DFT results

At the DFT (r2SCAN) level, Au7In2Ga2 [C2/m] shows a size of the Ga NMR quadrupolar coupling C_Q of 39.6 MHz and a Ga NQR frequency ν_NQR (highest line) of 19.8 MHz. At the DFT (r2SCAN) level, Sr2Rh3CuSn4 [P-4m2, #115] shows a size of the Cu NMR quadrupolar coupling C_Q of 12.6 MHz and a Cu NQR frequency ν_NQR (highest line) of 6.29 MHz. At the r2SCAN+rVV10 level, RbNa2VS4 [I-42m, #121] shows a size of the Na NMR quadrupolar coupling C_Q of 3.68 MHz, a Na NQR frequency ν_NQR (highest line) of 1.84 MHz, an electric field gradient V_zz at V of -0.042 ×10²¹ V/m², an EFG asymmetry parameter η at the V site of 0.00, a size of the V NMR quadrupolar coupling C_Q of 0.053 MHz and a V NQR frequency ν_NQR (highest line) of 0.011 MHz. At the r2SCAN+rVV10 level, NiCoMnS3 [P21/m, #11] shows a size of the Co NMR quadrupolar coupling C_Q of 51.8 MHz, a Co NQR frequency ν_NQR (highest line) of 10.8 MHz, an electric field gradient V_zz at Mn of -1.36 ×10²¹ V/m², an EFG asymmetry parameter η at the Mn site of 0.65, a size of the Mn NMR quadrupolar coupling C_Q of 10.9 MHz and a Mn NQR frequency ν_NQR (highest line) of 3.05 MHz. According to DFT (r2SCAN), Mg2NiSn2 [I41/amd, #141] has a size of the Ni NMR quadrupolar coupling C_Q of 3.90 MHz, a Ni NQR frequency ν_NQR (highest line) of 1.95 MHz, an electric field gradient V_zz at Sn of -17.9 ×10²¹ V/m² and an EFG asymmetry parameter η at the Sn site of 0.13. At the DFT (r2SCAN) level, Ca2Mg6In3 [P-62m, #189] shows a size of the In NMR quadrupolar coupling C_Q of 117 MHz and an In NQR frequency ν_NQR (highest line) of 19.2 MHz. According to DFT (r2SCAN), Sr3Cu4Ga4 [I-43m, #217] has a size of the Cu NMR quadrupolar coupling C_Q of 4.36 MHz, a Cu NQR frequency ν_NQR (highest line) of 2.18 MHz, an electric field gradient V_zz at Ga of -7.96 ×10²¹ V/m², an EFG asymmetry parameter η at the Ga site of 0.00, a size of the Ga NMR quadrupolar coupling C_Q of 32.9 MHz and a Ga NQR frequency ν_NQR (highest line) of 16.5 MHz. According to r2SCAN+rVV10, nitronium hexafluoroantimonate ((NO2)SbF6) [Cmmm, #65] has a size of the N NMR quadrupolar coupling C_Q of 0.191 MHz, a N NQR frequency ν_NQR (highest line) of 0.182 MHz, an electric field gradient V_zz at O of 12.9 ×10²¹ V/m², an EFG asymmetry parameter η at the O site of 0.02, a size of the O NMR quadrupolar coupling C_Q of 7.98 MHz and an O NQR frequency ν_NQR (highest line) of 2.39 MHz. According to DFT (r2SCAN), La4TaN5 [I4, #79] has a size of the Ta NMR quadrupolar coupling C_Q of 2853 MHz and a Ta NQR frequency ν_NQR (highest line) of 611 MHz. According to DFT (r2SCAN), TaPdGe [Pnma, #62] has a size of the Pd NMR quadrupolar coupling C_Q of 32.1 MHz, a Pd NQR frequency ν_NQR (highest line) of 9.25 MHz, an electric field gradient V_zz at Ge of 2.47 ×10²¹ V/m², an EFG asymmetry parameter η at the Ge site of 0.23, a size of the Ge NMR quadrupolar coupling C_Q of 11.7 MHz and a Ge NQR frequency ν_NQR (highest line) of 1.94 MHz. According to DFT (r2SCAN), Zr2Ni2Sn [Cmmm] has a size of the Ni NMR quadrupolar coupling C_Q of 28.8 MHz, a Ni NQR frequency ν_NQR (highest line) of 14.6 MHz, an electric field gradient V_zz at Sn of -15.2 ×10²¹ V/m² and an EFG asymmetry parameter η at the Sn site of 0.92. At the DFT (r2SCAN) level, Li4CuAl3O8 [R-3m] shows a size of the Al NMR quadrupolar coupling C_Q of 2.17 MHz and an Al NQR frequency ν_NQR (highest line) of 0.637 MHz. At the r2SCAN+U level, Na2CuCrF7 [Pnma, #62] shows a size of the Cr NMR quadrupolar coupling C_Q of 5.07 MHz and a Cr NQR frequency ν_NQR (highest line) of 2.60 MHz. At the r2SCAN+U level, La2ZnMnO6 [C2/m, #12] shows a size of the Zn NMR quadrupolar coupling C_Q of 1.59 MHz, a Zn NQR frequency ν_NQR (highest line) of 0.442 MHz, an electric field gradient V_zz at Mn of -0.40 ×10²¹ V/m², an EFG asymmetry parameter η at the Mn site of 0.78, a size of the Mn NMR quadrupolar coupling C_Q of 3.23 MHz and a Mn NQR frequency ν_NQR (highest line) of 0.886 MHz. According to DFT (r2SCAN), FrPdAtO6 [P312] has a size of the O NMR quadrupolar coupling C_Q of 9.34 MHz and an O NQR frequency ν_NQR (highest line) of 2.63 MHz. At the DFT (r2SCAN) level, ScZnGe2 [I4/mmm, #139] shows a size of the Zn NMR quadrupolar coupling C_Q of 0.313 MHz and a Zn NQR frequency ν_NQR (highest line) of 0.094 MHz. At the DFT (r2SCAN) level, NpCoGe [P-1] shows a size of the Ge NMR quadrupolar coupling C_Q of 8.52 MHz and a Ge NQR frequency ν_NQR (highest line) of 1.42 MHz. According to DFT (r2SCAN), Zr3Ti3GeSi2 [P-62m, #189] has a size of the Ti NMR quadrupolar coupling C_Q of 11.6 MHz, a Ti NQR frequency ν_NQR (highest line) of 2.34 MHz, an electric field gradient V_zz at Ge of -3.09 ×10²¹ V/m², an EFG asymmetry parameter η at the Ge site of 0.00, a size of the Ge NMR quadrupolar coupling C_Q of 14.6 MHz and a Ge NQR frequency ν_NQR (highest line) of 2.44 MHz. According to DFT (r2SCAN), stannite copper zinc germanium sulfide [I-42m, #121] has a size of the Zn NMR quadrupolar coupling C_Q of 6.42 MHz, a Zn NQR frequency ν_NQR (highest line) of 1.93 MHz, an electric field gradient V_zz at Ge of 0.53 ×10²¹ V/m², an EFG asymmetry parameter η at the Ge site of 0.00, a size of the Ge NMR quadrupolar coupling C_Q of 2.50 MHz and a Ge NQR frequency ν_NQR (highest line) of 0.417 MHz. According to r2SCAN+rVV10, C13H11ClF3NO2 [P-1, #2] has a size of the Cl NMR quadrupolar coupling C_Q of 72.3 MHz and a Cl NQR frequency ν_NQR (highest line) of 36.3 MHz. According to r2SCAN+rVV10, KCaInSe3 [Cmcm, #63] has a size of the Ca NMR quadrupolar coupling C_Q of 2.13 MHz, a Ca NQR frequency ν_NQR (highest line) of 0.456 MHz, an electric field gradient V_zz at In of -12.3 ×10²¹ V/m², an EFG asymmetry parameter η at the In site of 0.42, a size of the In NMR quadrupolar coupling C_Q of 230 MHz and an In NQR frequency ν_NQR (highest line) of 37.8 MHz.